orthorhombic CoVSe₃ (space group Ama2) was studied in r²SCAN+rVV10, where its hole effective mass along b equals 2.1 mₑ, its hole mass along the a-axis equals 2.5 mₑ and its c-axis hole effective mass equals 5.2 mₑ.
Within r²SCAN+rVV10, monoclinic Rb₃PmSb₂Te₆ (space group C2/m) (remark: 4f levels left out) is found to have an E above hull of 5 meV per atom and a D_calc of 5.21 g/cm^3.
Within r²SCAN+U, orthorhombic Nb₃VO₈ (space group Cmmm) is found to have a G-modulus of 98 GPa and a Young modulus of 257 GPa.
monoclinic BiMnO₃ (space group C2/c) was studied in r²SCAN+D3, where its spin contribution to the Mn magnetic moment equals 3.79 μB. Measurements on BiMnO3 (monoclinic perovskite, C2) find an ordered moment of 3.2 μB (for Mn, 20 K, neutron powder diffraction).
Within r²SCAN with HSE06 band edges, the point defect N_{O} in triclinic Ca₂(Se₂O₅)(SeO₃) (space group P-1) (on the 2i (0.25, 0.07, 0.96) site) is found to have a no. of unpaired electrons for defect charge +3 of 0.00, a no. of unpaired electrons for defect charge +2 of 1, a no. of unpaired electrons for defect charge +1 of 0.00, a no. of unpaired electrons for defect charge 0 of 1 and a no. of unpaired electrons for defect charge -1 of 0.00.
Within r2SCAN, cubic TmZn (space group Pm-3m) is found to have an electronic density of states at the Fermi level N(EF) of 0.74 per eV per atom.
Within r2SCAN, orthorhombic KNaMgH₄ (space group Cmcm) is found to have an electric field gradient Vzz at K of -0.44 ×10²¹ V/m², an electric field gradient asymmetry η at the potassium nucleus of 0.62, a size of the K NMR quadrupolar coupling CQ of 0.648 MHz, a highest NQR transition frequency for K of 0.344 MHz, an electric field gradient Vzz at Na of -0.22 ×10²¹ V/m² and an electric field gradient asymmetry η at the sodium nucleus of 0.08.
Within r2SCAN, orthorhombic SrCu₂Al₃ (space group Cmcm) is found to have a stiffness matrix element C44 of 70.7 GPa, a stiffness matrix element C55 of 62.2 GPa and a stiffness matrix element C66 of 52.2 GPa.